First-principles data

crystal & symmetry & functional & remark & magnetic moment per formula unit [μB] \\
\hline
Ti5AlSb3 & P63/mcm & r2SCAN & - & 0.00 \\
Li3Sb5O13 & #146 & r2SCAN & - & 0.00 \\
famatinite (Cu3SbS4) & - & r2SCAN & - & 0.00 \\
Ag2ZnSi4H3I3 & P-1 & r2SCAN & - & 0.00 \\
PbO-type iron monotelluride & - & AM05 & in its own antiferromagnetic order & 0.00 \\
TiVO4 & Pmc21 & HSEsol & other calculations of this phase find no net moment & 1.00 \\
KCoZrF7 & #63 & PBE+U & another spin order may be lower & 3.0 \\
Ag3AsS4 (silver thioarsenate) & #31 & r2SCANh & - & 0.00 \\
Ba8Sr8Ti15SiO48 & #107 & r2SCANh & - & 0.00 \\
CsNbW2Se6 & #189 & r2SCAN+rVV10 & - & 0.00 \\
FeCoNi & #62 & r2SCAN & another spin order may be lower & 5.17 \\
L12 MnPt3 & - & PBE & - & 4.25 \\
Ca2CdAs2 & Cmc21 & optB86b-vdW & - & 0.00 \\
Sc2Co7 & #12 & r2SCAN & - & 10.42 \\
K3YNp2S6 & C2/m & r2SCAN+rVV10 & - & 8.00 \\
Na3Cu3P2 & #63 & r2SCAN+rVV10 & - & 0.00 \\